formula  space group  functional  Js [T]
cubic C6CrCs2FeN6  Fm-3m  r²SCAN  0.090